First-principles data

crystal & space group & measured & method & remark & result \\
\hline
cubic Hg₃S₂F₂ & I2₁3 & - & DFT-r2SCAN & - & computed band gap E_g 2.43 eV \\
GdAsP4 & P21/m & - & DFT-r2SCAN & - & magnetic moment per atom 0.00 μ_B/atom \\
cubic barium aluminum tantalate (Ba₂AlTaO₆) & Fm3̄m & - & DFT-r2SCAN & - & ρ 7.58 g cm⁻³; formation energy ΔE_cp relative to the most competing phases 0 meV per atom \\
NaBaSb & F-43m & - & DFT-r2SCAN & - & magnetic moment per atom 0.00 μ_B/atom \\
hexagonal SrMgN₂ & P6₃/mmc & - & DFT-r2SCAN & - & E_f -0.45 eV atom⁻¹ \\
monoclinic PbGeSi₆C₆Sn₂ & Pm & - & r²SCAN+SOC & doubtful: it includes the strain energy of another functional's geometry & E_f 0.27 eV atom⁻¹ \\
monoclinic Mn₂F₅ & C2/c & Mn2F5 (phase not stated): density 3.93 g/cm³ (powder, X-ray density from the cell, X-ray diffraction) & r²SCAN+rVV10 & - & ρ 3.75 g cm⁻³; formation energy ΔE_cp relative to the most competing phases -7 meV per atom; atomization energy per atom 4.51 eV atom⁻¹ \\
cubic LaN₂ & Fm3̄m & - & DFT (LDA) & - & average DOS within approximately ±0.2 eV of the Fermi level 1.350 states/eV per atom; avg. Fermi velocity v_F 3.205 10⁵ m/s \\